Computed values

At the r2SCAN level, TaNb2Co6Ga3 (Immm, orthorhombic) shows a mean distance from Nb to its 8 nearest neighbours of 2.566 Å.